## zirconium tin selenide ZrSn<sub>3</sub>Se<sub>8</sub>, 2D form
LDA results
remark: doubtful
work function: 6.01 eV

## Au<sub>2</sub>Sb<sub>3</sub>Xe<sub>2</sub>F<sub>19</sub> in P-1
r2SCAN+rVV10 shifted to the HSE06 gap results
calculated onset above band gap: 0.06 eV
onset of direct absorption at 10 per μm: 1.45 eV